Computed values

r2SCAN meta-GGA gives tetragonal Ni$_{2}$ZrMgSb$_{2}$ in I$\bar{4}$2d a vibrational entropy at 50 K of 12.0 J/(mol K), a vibrational entropy at 100 K of 53.4 J/(mol K), a vibrational entropy at 200 K of 130.2 J/(mol K), a vibrational entropy at 298 K of 184.2 J/(mol K), a vibrational entropy at 600 K of 285.6 J/(mol K) and a vibrational entropy at 1000 K of 361.2 J/(mol K). r2SCAN meta-GGA predicts that triclinic Zr$_{3}$HfSr$_{4}$O$_{12}$ in P$\bar{1}$ has a vibrational entropy at 50 K of 32 J/(mol K), a vibrational entropy at 100 K of 126 J/(mol K), a vibrational entropy at 200 K of 314 J/(mol K), a vibrational entropy at 298 K of 464 J/(mol K), a vibrational entropy at 600 K of 776 J/(mol K) and a vibrational entropy at 1000 K of 1022 J/(mol K). r2SCAN meta-GGA gives KSbO3 in R-3 a vibrational entropy at 50 K of 8.0 J/(mol K), a vibrational entropy at 100 K of 28.5 J/(mol K), a vibrational entropy at 200 K of 70.0 J/(mol K), a vibrational entropy at 298 K of 104.5 J/(mol K), a vibrational entropy at 600 K of 179.5 J/(mol K) and a vibrational entropy at 1000 K of 240.5 J/(mol K). r2SCAN+rVV10 predicts that orthorhombic Ca$_{3}$SbP in Pnma has a vibrational entropy at 50 K of 24.0 J/(mol K), a vibrational entropy at 100 K of 66.5 J/(mol K), a vibrational entropy at 200 K of 133.5 J/(mol K), a vibrational entropy at 298 K of 178.5 J/(mol K), a vibrational entropy at 600 K of 263.0 J/(mol K) and a vibrational entropy at 1000 K of 326.0 J/(mol K). r2SCAN meta-GGA predicts that hexagonal Ta$_{4}$SrO$_{11}$ in P6$_{3}$22 has a vibrational entropy at 50 K of 24 J/(mol K), a vibrational entropy at 100 K of 82 J/(mol K), a vibrational entropy at 200 K of 206 J/(mol K), a vibrational entropy at 298 K of 314 J/(mol K), a vibrational entropy at 600 K of 550 J/(mol K) and a vibrational entropy at 1000 K of 744 J/(mol K). r2SCAN meta-GGA predicts that CaPtO3 in Pnma has a vibrational entropy at 50 K of 5.0 J/(mol K), a vibrational entropy at 100 K of 23.0 J/(mol K), a vibrational entropy at 200 K of 63.0 J/(mol K), a vibrational entropy at 298 K of 98.0 J/(mol K), a vibrational entropy at 600 K of 173.5 J/(mol K) and a vibrational entropy at 1000 K of 234.5 J/(mol K). r2SCAN meta-GGA gives tetragonal W$_{2}$BiAgO$_{8}$ in I$\bar{4}$ a vibrational entropy at 50 K of 44 J/(mol K), a vibrational entropy at 100 K of 115 J/(mol K), a vibrational entropy at 200 K of 229 J/(mol K), a vibrational entropy at 298 K of 314 J/(mol K), a vibrational entropy at 600 K of 494 J/(mol K) and a vibrational entropy at 1000 K of 640 J/(mol K). r2SCAN meta-GGA gives Au3ScO6 in P-1 a vibrational entropy at 50 K of 21 J/(mol K), a vibrational entropy at 100 K of 66 J/(mol K), a vibrational entropy at 200 K of 150 J/(mol K), a vibrational entropy at 298 K of 218 J/(mol K), a vibrational entropy at 600 K of 367 J/(mol K) and a vibrational entropy at 1000 K of 488 J/(mol K). r2SCAN meta-GGA predicts that Na4Li5(BO3)3 in C2/c has a vibrational entropy at 50 K of 17 J/(mol K), a vibrational entropy at 100 K of 80 J/(mol K), a vibrational entropy at 200 K of 225 J/(mol K), a vibrational entropy at 298 K of 351 J/(mol K), a vibrational entropy at 600 K of 638 J/(mol K) and a vibrational entropy at 1000 K of 884 J/(mol K). r2SCAN meta-GGA predicts that tetragonal Zn$_{2}$Rh$_{4}$TiMg in P4/mmm has a vibrational entropy at 50 K of 16.0 J/(mol K), a vibrational entropy at 100 K of 70.4 J/(mol K), a vibrational entropy at 200 K of 172.0 J/(mol K), a vibrational entropy at 298 K of 243.2 J/(mol K), a vibrational entropy at 600 K of 377.6 J/(mol K) and a vibrational entropy at 1000 K of 478.4 J/(mol K). r2SCAN meta-GGA predicts that cubic Zr$_{6}$NiCl$_{15}$ in Im$\bar{3}$m has a vibrational entropy at 50 K of 79 J/(mol K), a vibrational entropy at 100 K of 246 J/(mol K), a vibrational entropy at 200 K of 530 J/(mol K), a vibrational entropy at 298 K of 726 J/(mol K), a vibrational entropy at 600 K of 1096 J/(mol K) and a vibrational entropy at 1000 K of 1373 J/(mol K). r2SCAN meta-GGA gives orthorhombic CuHoS$_{2}$ in Pnma a vibrational entropy at 50 K of 18.0 J/(mol K), a vibrational entropy at 100 K of 50.0 J/(mol K), a vibrational entropy at 200 K of 101.6 J/(mol K), a vibrational entropy at 298 K of 137.2 J/(mol K), a vibrational entropy at 600 K of 204.0 J/(mol K) and a vibrational entropy at 1000 K of 254.4 J/(mol K).